DFT results

antimony-tellurium glass (59 at.% Sb and 41 at.% Te)
functional: r²SCAN+rVV10
remark: a learned potential made the glass; its conductivities tend to be high
Cahill-Watson-Pohl minimum thermal conductivity at T = 300 K: 0.25 W m⁻¹ K⁻¹
glass-limit thermal conductivity from Cahill's formula for T ≫ Θ_D: 0.25 W m⁻¹ K⁻¹
P-wave velocity V_P: 2.29 km s⁻¹
shear wave speed: 1.24 km s⁻¹

Zr-doped Al2O3 glass (23 cation % Zr)
functional: r²SCAN+rVV10
remark: a learned potential made the glass
Cahill-Watson-Pohl minimum thermal conductivity at T = 300 K: 1.3 W m⁻¹ K⁻¹
glass-limit thermal conductivity from Cahill's formula for T ≫ Θ_D: 1.7 W m⁻¹ K⁻¹
P-wave velocity V_P: 7.11 km s⁻¹
shear wave speed: 3.91 km s⁻¹

gallium-silicon-antimony-sulfur glass (13 at.% Ga, 7 at.% Si, 50 at.% Sb and 30 at.% S)
functional: r²SCAN+rVV10
remark: a learned potential made the glass; the alloy has partly unmixed; its conductivities tend to be high
Cahill-Watson-Pohl minimum thermal conductivity at T = 300 K: 0.36 W m⁻¹ K⁻¹
glass-limit thermal conductivity from Cahill's formula for T ≫ Θ_D: 0.37 W m⁻¹ K⁻¹
P-wave velocity V_P: 2.95 km s⁻¹
shear wave speed: 1.65 km s⁻¹

(Zr0.95Ti0.05)O2 glass
functional: r²SCAN+rVV10
remark: a learned potential made the glass
Cahill-Watson-Pohl minimum thermal conductivity at T = 300 K: 1.1 W m⁻¹ K⁻¹
glass-limit thermal conductivity from Cahill's formula for T ≫ Θ_D: 1.3 W m⁻¹ K⁻¹
P-wave velocity V_P: 6.19 km s⁻¹
shear wave speed: 3.17 km s⁻¹

Si25.3Ca13.1O57.3N4.3 glass
functional: r²SCAN+rVV10
remark: a learned potential made the glass
Cahill-Watson-Pohl minimum thermal conductivity at T = 300 K: 1.0 W m⁻¹ K⁻¹
glass-limit thermal conductivity from Cahill's formula for T ≫ Θ_D: 1.2 W m⁻¹ K⁻¹
P-wave velocity V_P: 5.65 km s⁻¹
shear wave speed: 3.17 km s⁻¹

germanium-selenium glass (46 at.% Ge and 54 at.% Se)
functional: r²SCAN+rVV10
remark: a learned potential made the glass; its conductivities tend to be high
Cahill-Watson-Pohl minimum thermal conductivity at T = 300 K: 0.34 W m⁻¹ K⁻¹
glass-limit thermal conductivity from Cahill's formula for T ≫ Θ_D: 0.35 W m⁻¹ K⁻¹
P-wave velocity V_P: 2.66 km s⁻¹
shear wave speed: 1.50 km s⁻¹

B0.5N0.5:H glass (24 at.% H, 3.210 g/cm3)
functional: r²SCAN+rVV10
remark: a learned potential made the glass; the glass is under strong stress
Cahill-Watson-Pohl minimum thermal conductivity at T = 300 K: 2.0 W m⁻¹ K⁻¹
glass-limit thermal conductivity from Cahill's formula for T ≫ Θ_D: 6.2 W m⁻¹ K⁻¹
P-wave velocity V_P: 15.1 km s⁻¹
shear wave speed: 8.78 km s⁻¹

HZO glass (Zr:Hf = 93:7)
functional: r²SCAN+rVV10
remark: a learned potential made the glass
Cahill-Watson-Pohl minimum thermal conductivity at T = 300 K: 1.1 W m⁻¹ K⁻¹
glass-limit thermal conductivity from Cahill's formula for T ≫ Θ_D: 1.2 W m⁻¹ K⁻¹
P-wave velocity V_P: 5.87 km s⁻¹
shear wave speed: 2.98 km s⁻¹